Formula & Symmetry & Theory & Result \\
\hline
wurtzite beryllium telluride & - & GFN1-xTB (tight binding) & unit cell volume 85.65 Å³; number of atoms in the cell 4 \\
Nb₂W₂C₃ (niobium tungsten carbide) & No. 160 & GGA-PBEsol & unit cell volume (hexagonal axes, Z = 3) 243.7 Å³; volume per atom 11.60 Å³ \\
MnH10As4O16 & P-1 & r2SCAN+U+rVV10 & unit cell volume (31 atoms) 326.4 Å³; volume per atom 10.53 Å³ \\
Hf-Co-Ga compound HfCoGa₅ & No. 123 & r²SCAN & unit cell volume 109.6 Å³; number of atoms in the cell 7; volume per atom 15.66 Å³ \\
AgAuCdO₂ (silver gold cadmium oxide) & No. 15 & HSE & unit cell volume 371.9 Å³; number of atoms in the cell 20 \\
CaCoPtGe₂ (calcium cobalt platinum germanide) & No. 119 & r²SCAN & unit cell volume 176.7 Å³; number of atoms in the cell 10 \\
RuGa2 & Fddd & GGA-PBEsol & unit cell volume 335.0 Å³; number of formula units Z 8 \\
Li5Mn2Fe3O10 & P-1 & r2SCAN+U & unit cell volume 183.6 Å³; number of atoms in the cell 20 \\
MgS (magnesium sulfide) & No. 186 & GGA-PBE & unit cell volume (8 atoms) 184.5 Å³ \\
Be₃ReN₄ (beryllium rhenium nitride) & No. 215 & r²SCAN & unit cell volume (Z = 1) 71.12 Å³ \\
hcp lithium & No. 194 & LDA & unit cell volume (2 atoms) 38.27 Å³ \\
Mg4La4BiAs3O2 & Amm2 & r2SCAN+D3(BJ)-ATM & unit cell volume 593.8 Å³; number of atoms in the cell 28 \\
Ti₅CN₄ & No. 87 & GFN1-xTB (tight binding) & unit cell volume (20 atoms) 186.8 Å³ \\
Y-Ni-Sn compound YNi₄Sn₂ & No. 140 & r²SCAN & unit cell volume (Z = 4) 448.3 Å³; volume per atom 16.01 Å³ \\
RbCdScF₆ (rubidium cadmium scandium fluoride) & No. 216 & r²SCAN & unit cell volume 611.3 Å³; number of atoms in the cell 36 \\
Tl₄InBr₃I₂ & No. 12 & rev-vdW-DF2 & unit cell volume (Z = 2) 790.7 Å³ \\
HgZnSeTe & No. 160 & r²SCAN & unit cell volume (hexagonal axes) 347.0 Å³; number of formula units Z 3 \\
Mg₂Cd₃ZnSe₆ (magnesium cadmium zinc selenide) & No. 10 & GGA-PBEsol & unit cell volume 257.3 Å³; number of formula units Z 1 \\
Ruddlesden-Popper K₃Zn₂F₇ & - & r²SCAN & unit cell volume 345.8 Å³; number of atoms in the cell 24 \\
CsSnF₃ (cesium tin fluoride) & No. 160 & r2SCAN+rVV10 & unit cell volume (hexagonal axes) 327.8 Å³; number of formula units Z 3 \\
rock-salt RbF & Fm-3m & GGA-PBE & unit cell volume 189.4 Å³; number of atoms in the cell 8; volume per atom 23.67 Å³ \\
Rh-Pt compound RhPt₅ & No. 12 & HSE & unit cell volume 178.4 Å³; number of formula units Z 2 \\
BaSiBi₂ & No. 2 & r²SCAN & unit cell volume (48 atoms) 1697 Å³; volume per atom 35.36 Å³ \\
TlIn7P8 & P-42m & r2SCAN+rVV10 & unit cell volume 410.9 Å³; number of formula units Z 1; volume per atom 25.68 Å³ \\